{"compound": "Ca3Al2O6", "space_group": "I4/mmm", "system": "ion: H, by: interstitial, directions: 1", "method": "r²SCAN (on a learned potential's structures, which DFT didn't relax again where its forces were small, with any size correction from that potential's own relaxations)", "hydrogen interstitial migration energy along the most favorable pathway [eV]": 0.327}